Simulation summary

## MnAl₂Sn in #194
DFT-r2SCAN results
E_form: 0.2 eV atom⁻¹